Compound; Space group; System; Theory; Result
tetragonal Ba₂Fe₂OSe₂F₂; I4/mmm; T/K = 300; DFT-r2SCAN; "median MFP of heat-carrying phonons 11 nm; median heat-carrier speed 2.0 km s⁻¹; median lifetime of heat-carrying phonons 6.0 ps"
Y3CAs; Cmcm; -; DFT-r2SCAN; "4d orbital population per Y atom (occupied states) 2.0; 2p orbital population per C atom (occupied states) 3.4; centre of gravity of the occupied C 2p states with respect to the Fermi energy -1.96 eV; 4s orbital population per As atom (occupied states) 1.5; centre of gravity of the occupied As 4s states with respect to the Fermi energy -11.04 eV; 4p orbital population per As atom (occupied states) 4.0"
Na3Cr3SiS8; R-3m; -; DFT-r2SCAN; "3d orbital population per Cr atom (occupied states) 4.7; barycentre of the filled part of the Cr 3d band referenced to the valence band edge Ev -1.88 eV; 3p orbital population per Si atom (occupied states) 2.2; 3p orbital population per S atom (occupied states) 4.8; barycentre of the filled part of the S 3p band referenced to the valence band edge Ev -2.59 eV"
Cu4PdAl5O10; R-3m; -; DFT-r2SCAN; compression modulus 192 GPa
Sr7Br2Cl12; P-6; -; r2SCAN+rVV10 shifted to the HSE06 gap; "ordinary-ray index of refraction at a wavelength of 589 nm 1.82; n (E ∥ c, λ = 589 nm) 1.81"
beta-Si₃N₄; -; H interstitial defect (Hᵢ); PBE0; trap level Et − Ev (+/−) 3.71 eV
monoclinic Fr₂CuH₃; C2/c; -; DFT-HSE06; calculated band gap Eg 2.2 eV
monoclinic Pb₂MgBr₆; C2/m; -; r2SCAN + SOC; "valence-band spin splitting Δv 0.00 meV; linear-in-k valence-band spin-splitting parameter 0.00 eV Å; spin splitting of the conduction band 0.00 meV; k-linear conduction-band spin-splitting coefficient 0.00 eV Å"